Calculated properties

According to HSE06, the Mg2NiO3(111) surface (C2/m) (outermost layer MgNiO2, subsurface Mg2O2, from the bulk band edges) has a surface electron affinity of 0.65 eV.
According to r2SCAN, the neutral Vac_Mn defect in NbMnGe (P-62m) (Mn-rich) has a formation energy of 1.29 eV.
According to HSE06, SrBi2O6 (P-31m) has a calculated least direct gap of 2.95 eV.
At the r2SCAN+rVV10 level, Rb2Np2ZrS6 (C2/m) shows a formation energy of -1.91 eV/atom.
At the r2SCAN+rVV10 level, VTe2 (vanadium ditelluride) (R3m) shows an elastic constant (C11) of 91.2 GPa, an elastic constant (C12) of 30.5 GPa, an elastic constant (C13) of 21.1 GPa, an elastic constant (C33) of 27.3 GPa, an elastic constant (C44) of 12.9 GPa and an elastic constant (C14) of 2.7 GPa.
According to r2SCAN, CaYZnGa (F-43m) has a calculated band gap of 0.00 eV.
According to r2SCAN+rVV10, C3H6LiO7P (P-1) has an isochoric specific heat at 298 K of 1.10 J/(g K).
At the Boltzmann equation in r2SCAN level, Hg2GeSiAs4 (I-4) (remark: without scattering by electrons) shows a ratio of the best direction's lattice thermal conductivity to the worst's at 300 K by the Boltzmann equation in r2SCAN of 1.17, a lattice thermal conductivity in its worst direction at 300 K by the Boltzmann equation in r2SCAN of 0.99 W/(m K) and a mean lattice thermal conductivity in r2SCAN at 300 K of 1.1 W/(m K).